PBE+U predicts that orthorhombic RbTl2CoO3 (space group Pmmn) has a unit cell volume of 344.5 Å³ and a number of atoms in the cell of 14.

r2SCAN predicts that rhombohedral LaGa(BO3)2 (space group R-3c) has a volume of the conventional unit cell (hexagonal axes) of 657.6 Å³ and a number of formula units Z of 6.

LDA gives monoclinic BiSb3Se6 (space group Pm) a unit cell volume of 259.6 Å³ and a number of atoms in the cell of 10.

PBEsol+D3 gives rhombohedral InS (space group R-3m) a volume of the unit cell (hexagonal axes) of 301.8 Å³, a number of formula units Z of 6 and a volume per atom of 25.15 Å³.

PET-MAD-S 1.6+D3(BJ) (machine-learned potential) predicts that cubic ZnTe has a volume of the conventional unit cell (8 atoms) of 223.7 Å³ and a volume per atom of 27.97 Å³.

PBE+U predicts that orthorhombic Eu2Sr3Sn2P6 (space group Pbam) has a unit cell volume (26 atoms) of 703.3 Å³.

r2SCAN gives monoclinic NaAsS2 (space group P2_1/c) a cell volume (16 atoms) of 379.8 Å³.

PET-OMAD-S+D3(BJ) (machine-learned potential) predicts that monoclinic Tl2Ga3P3S3 (space group Pm) has a cell volume of 245.8 Å³, a number of atoms in the cell of 11 and a volume per atom of 22.34 Å³.

HSE06 predicts that spinel CoFe2O4 (space group Fd-3m) has a unit-cell volume (Z = 8) of 599.2 Å³ and a volume per atom of 10.70 Å³.

OFR2 predicts that orthorhombic Mg2Al (space group Cmcm) has a unit-cell volume (Z = 4) of 236.2 Å³.

r2SCAN predicts that hexagonal In4SnC2Te (space group P-6m2) has a cell volume V (8 atoms) of 161.3 Å³.

r2SCAN gives Pd2Cu12AgAu9 (space group P4mm) a conventional cell volume (Z = 1) of 343.0 Å³.

PBE predicts that half-Heusler ScNiBi has a cell volume V of 244.2 Å³ and a number of formula units Z of 4.

PBEsol predicts that hexagonal BiTe (space group P6_3/mmc) has a unit cell volume of 160.5 Å³ and a number of atoms in the cell of 4.

PET-OMat-S (machine-learned potential) gives orthorhombic Ti2Sn (space group Pnma) a unit-cell volume (12 atoms) of 222.5 Å³ and a volume per atom of 18.54 Å³.

r2SCAN gives orthorhombic Li4Ge2F (space group Cmmm) a unit cell volume of 191.4 Å³, a number of formula units Z of 2 and a volume per atom of 13.67 Å³.

r2SCAN gives tetragonal EuThB4C4 (space group P4/m) a cell volume of 111.5 Å³, a number of atoms in the cell of 10 and a volume per atom of 11.15 Å³.

HSE06 predicts that tetragonal NaMg2AlS4 (space group I-42m) has a cell volume (Z = 2) of 363.0 Å³.

r2SCAN gives cubic PdAg7 (space group Fm-3m) a unit cell volume of 541.4 Å³ and a number of atoms in the cell of 32.

r2SCAN gives rhombohedral MgMn4S8 (space group R-3m) a unit cell volume (hexagonal axes) of 751.1 Å³ and a number of formula units Z of 3.

SevenNet-0 (machine-learned potential) gives tetragonal Ba2LuWO6 (space group I4/mmm) a unit cell volume of 299.2 Å³ and a number of formula units Z of 2.

PET-MAD-S 1.6+D3(BJ) (machine-learned potential) predicts that hexagonal GaP has a volume of the unit cell (4 atoms) of 79.76 Å³ and a volume per atom of 19.94 Å³.

SOGGA gives Co3PtSi8 (space group Pm-3m) a volume of the unit cell of 157.9 Å³ and a number of formula units Z of 1.

r2SCAN+rVV10 predicts that monoclinic RbSn2As2 (space group C2/m) has a volume of the conventional unit cell of 293.1 Å³ and a number of atoms in the cell of 10.

r2SCAN gives MnPtCuAl (space group F-43m) a unit cell volume (16 atoms) of 222.1 Å³.

HSE06 gives Sc4In2O9 (space group P-3c1) a conventional cell volume of 360.0 Å³ and a number of atoms in the cell of 30.

r2SCAN predicts that orthorhombic Sc8AsPS4 (space group Amm2) has a volume of the conventional unit cell of 534.2 Å³ and a number of formula units Z of 2.

r2SCAN predicts that orthorhombic ThBN (space group Cmcm) has a unit cell volume (12 atoms) of 161.6 Å³.

HSE06+D3 gives Ti2SnC MAX phase a volume of the conventional unit cell (Z = 2) of 112.0 Å³.

PET-OMAD-S (machine-learned potential) gives HfNi2Ga (space group Fm-3m) a volume of the unit cell of 216.6 Å³ and a number of formula units Z of 4.

MACE-MPA-0 (machine-learned potential) predicts that tetragonal CdSc2InN (space group P4/mmm) has a volume of the conventional unit cell (5 atoms) of 90.77 Å³.

PBE predicts that monoclinic Ge2Sb2Te5 (space group Cm) has a conventional cell volume (Z = 2) of 574.9 Å³.